{"compound": "cubic RhBaSb", "space_group": "P213", "method": "r2SCAN", "net moment [μB/formula unit]": 0.00}
{"compound": "orthorhombic GaCu7K40O16Se8", "space_group": "Imm2", "method": "HSEsol", "magnetic moment [μB/formula unit]": 0.00}
{"compound": "TmMn2Ge2", "space_group": "I4/mmm", "method": "PBEsol+U+SOC", "remark": "other calculations of this phase find no net moment", "total magnetic moment [μB per formula unit]": 5.26}
{"compound": "YTiGe", "space_group": "P4/nmm", "method": "PBE", "magnetic moment [μB per formula unit]": 0.23}
{"compound": "orthorhombic InCsAs", "space_group": "Immm", "method": "r²SCAN+rVV10", "total spin moment [μB per formula unit]": 0.00}
{"compound": "tetragonal Pt8Mn", "space_group": "I4/mmm", "method": "rev-vdW-DF2", "net magnetic moment [μB/formula unit]": 4.57}
{"compound": "tetragonal Rh5NiMg4", "space_group": "P4/mmm", "method": "r2SCAN", "total magnetic moment [μB/formula unit]": 2.44}
{"compound": "cubic Mn4LiNaS8", "space_group": "F-43m", "method": "PBE", "remark": "another spin order may be lower", "magnetic moment [μB/formula unit]": 10.01}
{"compound": "Cd2SiO4", "space_group": "R-3", "method": "r2SCAN", "net moment per formula unit [μB]": 0.00}
{"compound": "trigonal MoLa2O6", "space_group": "P-3c1", "method": "SCAN", "total magnetic moment [μB per formula unit]": 0.00}
{"compound": "antiperovskite Mg3AsN", "space_group": "Pm-3m", "method": "r²SCAN+rVV10", "total spin moment per formula unit [μB]": 0.00}
{"compound": "monoclinic Ba2CuO5B", "space_group": "P21/m", "method": "r2SCAN", "total magnetic moment per formula unit [μB]": 0.00}
{"compound": "rhombohedral Co3SeS", "space_group": "R3", "method": "r2SCAN", "magnetic moment [μB per formula unit]": 0.00}
{"compound": "monoclinic MnMgKCl6", "space_group": "C2/c", "method": "r²SCAN+U+rVV10", "net moment per formula unit [μB]": 4.00}
{"compound": "PaCAs", "space_group": "P4/nmm", "method": "r2SCAN", "net moment per formula unit [μB]": 0.00}
{"compound": "tetragonal NbCrBa2S4O2", "space_group": "I4/mmm", "method": "LDA", "remark": "not the ground state", "magnetic moment [μB per formula unit]": 2.82}